First-principles data

compound	space group	functional	remark	magnetic moment per formula unit [μB]
KMnO4	P-4, tetragonal	DFT (PBE)	-	0.00
Na4Be3Si3As2	Pmm2	r2SCAN+rVV10	-	0.00
ZnCrSi4O10	P4/ncc, tetragonal	vdW-DF-cx	other calculations of this phase find no net moment	4.0
CsBa6HfRu4O18	R3m, rhombohedral	r2SCAN+rVV10	-	0.00
L12 TaRh3	Pm-3m, cubic	revTPSS	-	0.00
AgFeSbO4	P4_322, tetragonal	r2SCAN meta-GGA	-	0.00
EuCuSb	P6_3/mmc, hexagonal	r2SCAN meta-GGA	-	7.01
V2HfWS8	Pmm2, orthorhombic	HSE06+D3(BJ)	another spin order may be lower	1.82
CaCu2O4	I4_1/a, tetragonal	r2SCAN+rVV10	-	0.00
Cu9O8(O2)	P-1	r2SCAN+U+rVV10	-	0.00
Ta3Si4N9	P-6m2, hexagonal	r2SCAN meta-GGA	-	0.66
Li4HgCd3S6	P42cm	r2SCAN+rVV10	-	0.00